DFT results

Within HSE06+D3, Tb2Se3 in Pnma (remark: 4f moments left out) is found to have a magnetic moment per formula unit of 0.00 μB.
Within DFT-HSE06, lead thorium oxide (PbTh2O5) in P4/nmm is found to have a total spin moment of 0.00 μB per formula unit.
ZnSn3O6 in Ia-3 was studied in DFT-r2SCAN, where its magnetic moment equals 0.00 μB/formula unit.
Within LDA (VWN), intermetallic Rh3Au in Pm-3m is found to have a magnetic moment per formula unit of 0.00 μB.
intermetallic MoMn3Pd12 in P4/mmm was studied in DFT-PBEsol, where its total spin moment equals 13.57 μB/formula unit.
Within r2SCAN-L, intermetallic Co2AgRu4 in Imm2 (remark: another spin order may be lower) is found to have a net magnetic moment of 2.63 μB per formula unit.
Mn4N in Pm-3m was studied in DFT-PBE (remark: doubtful), where its magnetic moment equals 1.36 μB/formula unit.
Cr8O21 in P-1 was studied in r2SCAN+U, where its net magnetic moment equals 0.00 μB/formula unit.
Within DFT-r2SCAN, Ba2CuNiMn2N3 in Immm (remark: the magnetic order is undecided) is found to have a total magnetic moment of 0.00 μB/formula unit.
Within DFT-r2SCAN, Sc2Ge5 in C2/m is found to have a net magnetic moment of 0.00 μB per formula unit.
Within DFT-r2SCAN, intermetallic V4W3Cr2 in C2/m is found to have a M_tot per f.u. of 0.00 μ_B.
calcium lanthanum cobalt arsenide (CaLaCo4As4) in P4/mmm was studied in DFT-PBEsol, where its net magnetic moment equals 2.74 μB per formula unit.